{"compound": "Y₂SiO₅(101̄)/HgCdO₂(100)", "method": "r2SCAN+rVV10", "work of separation [J/m²]": 1.23, "shortest distance across [Å]": 2.27, "interface dipole [eV]": -0.0461}
{"compound": "Nb(110) on a baddeleyite-structured HfO₂(001) substrate", "method": "r2SCAN+rVV10", "remark": "this method failed a lab check: a work of adhesion's change between two substrates", "work of separation [J/m²]": 2.32, "work of adhesion (at most twice the metal's surface energy) [J/m²]": 2.32, "contact angle [degrees]": 94}
{"compound": "InGaO₃(0001)/Ba₃P₂O₈(0001)", "method": "r2SCAN+rVV10", "work of separation [J/m²]": 0.274, "shortest distance across [Å]": 3.00, "interface dipole [eV]": 1.53}
{"compound": "LaCu₂(101̄1)/AlInN₂(010) [wurtzite (10-10)]", "method": "r2SCAN+rVV10", "remark": "this method failed a lab check: work of separation", "work of separation [J/m²]": 2.84}
{"compound": "ZnGa₂S₄(100)/WO₃(001)", "method": "r2SCAN+rVV10", "work of separation [J/m²]": 0.14, "shortest distance across [Å]": 1.60, "interface dipole [eV]": -1.44}
{"compound": "Pt(111) on a LiCl(110) substrate", "method": "r2SCAN+rVV10", "remark": "this method failed a lab check: a work of adhesion's change between two substrates", "work of separation [J/m²]": 0.660, "work of adhesion (at most twice the metal's surface energy) [J/m²]": 0.663, "contact angle [degrees]": 133}
{"compound": "Ba₂MgWO₆(110)/BeTe(110)", "method": "r2SCAN+rVV10", "work of separation [J/m²]": 0.82, "shortest distance across [Å]": 1.55, "interface dipole [eV]": -1.79}
{"compound": "HfS₃(001)/K₂SO₄(010)", "method": "r2SCAN+rVV10", "work of separation [J/m²]": 0.27, "shortest distance across [Å]": 3.06, "interface dipole [eV]": -0.07}